Computed values

## LiI2 (P4_2/mnm, #136)
r2SCAN+rVV10 results
magnetic moment per formula unit: 0.00 μB

## Mn5La4As8 (Amm2, #38)
PBE results
remark: another spin order may be lower
magnetic moment per formula unit: 2.97 μB

## La4CNTeCl3 (R3m, #160)
r2SCAN+D4 results
magnetic moment per formula unit: 0.00 μB

## Mn2Cu3Ga (P63/mmc)
PBE results
magnetic moment per formula unit: 0.00 μB

## calcium hafnium oxide (R-3, #148)
PBE results
magnetic moment per formula unit: 0.00 μB

## OsNi3As4Se4 (P1, #1)
OFR2 results
magnetic moment per formula unit: 0.00 μB

## Mn2Ba2O5 (P4/mmm, #123)
HSE06 results
remark: not the ground state
magnetic moment per formula unit: 8.00 μB

## BeB11C3 (Cm, #8)
r2SCAN results
magnetic moment per formula unit: 0.00 μB

## Ti5HfC4 (C2/m, #12)
r2SCAN results
magnetic moment per formula unit: 0.00 μB

## WV2Ge6 (C222, #21)
r2SCAN results
magnetic moment per formula unit: 0.00 μB

## PtCo6Ge4 (P3m1, #156)
r2SCAN results
remark: another spin order may be lower
magnetic moment per formula unit: 6.21 μB

## Bi3GeVMoO12 (P21/m)
r2SCAN results
magnetic moment per formula unit: 0.00 μB